First-principles data

We ran r2SCAN+rVV10 on K2MgZr2S6 (C2/m) and found that its unit-cell volume is 538.6 Å³ and its number of atoms in the cell is 22. We ran r²SCAN on Ni2CuZn (P4/mmm) and found that its unit-cell volume (16 atoms) is 180.0 Å³ and its volume per atom is 11.25 Å³. When BiTi2Sc2Sb (I4mm) is calculated with SG4, the unit-cell volume is 250.8 Å³ and the number of formula units Z is 2. We ran revTPSS on NbVN2 (P4/mmm) and found that its unit-cell volume (Z = 1) is 40.27 Å³. We ran r²SCAN on Al8Cu2PtNiEu4 (Cm) and found that its unit-cell volume is 644.9 Å³ and its number of atoms in the cell is 32. We ran r²SCAN on V2OsC (P63/mmc) and found that its unit-cell volume (8 atoms) is 90.88 Å³. We ran r2SCAN+U on CaCo3P4O14 (P21/c) and found that its unit-cell volume is 495.9 Å³ and its number of atoms in the cell is 44. When TiHf3O8 (P2/m) is calculated with r²SCAN, the unit-cell volume is 142.9 Å³ and the number of formula units Z is 1. We ran r2SCAN+rVV10 on Al4AuNi7 (Pm) and found that its unit-cell volume is 141.4 Å³ and its number of formula units Z is 1. We ran r²SCAN on Al6Pb4O13 (I-43m) and found that its unit-cell volume (46 atoms) is 750.3 Å³ and its volume per atom is 16.31 Å³. We ran LDA on NbWMoReS8 (Pmm2) and found that its unit-cell volume is 202.5 Å³ and its number of atoms in the cell is 12. When PtBi (Pm-3m) is calculated with GGA-PBEsol, the unit-cell volume (Z = 1) is 41.70 Å³. We ran r2SCAN+SOC on Ga5AuRu4 (P4/mmm) and found that its unit-cell volume (Z = 1) is 140.4 Å³. We ran PET-MAD-S 1.6 (machine-learned potential) on anti-K2NiF4-type K4OBr2 and found that its unit-cell volume (Z = 2) is 440.2 Å³. When Si3F10 (P1) is calculated with HSE, the unit-cell volume is 1017 Å³ and the number of atoms in the cell is 52. When FePt2Co (P4/mmm) is calculated with r²SCAN, the unit-cell volume (4 atoms) is 54.92 Å³ and the volume per atom is 13.73 Å³. When Ru2MoW (P4/mmm) is calculated with MS2, the unit-cell volume is 58.31 Å³, the number of atoms in the cell is 4 and the volume per atom is 14.58 Å³. We ran r2SCAN+rVV10 on uranyl selenite (P21/m) and found that its unit-cell volume is 207.2 Å³, its number of atoms in the cell is 14 and its volume per atom is 14.80 Å³. We ran PET-MAD-S 1.6 (machine-learned potential) on SnHgNa2S2Te2 (Fmm2) and found that its unit-cell volume is 1037 Å³ and its number of formula units Z is 4. When Au2ZrHf (P4mm) is calculated with LDA, the unit-cell volume is 73.56 Å³ and the number of formula units Z is 1. We ran PET-OMat-S+D3(BJ) (machine-learned potential) on PtSSe (C2/m) and found that its unit-cell volume is 244.7 Å³ and its number of atoms in the cell is 12. When Sr2K5As3 (I4/mmm) is calculated with GGA-PBEsol, the unit-cell volume (Z = 2) is 694.4 Å³. When V3TiO8 (P2/m) is calculated with r²SCAN, the unit-cell volume is 119.6 Å³ and the number of atoms in the cell is 12. We ran GGA-PBE on TbKSe2 (R-3m) and found that its unit-cell volume (hexagonal axes, Z = 3) is 357.0 Å³.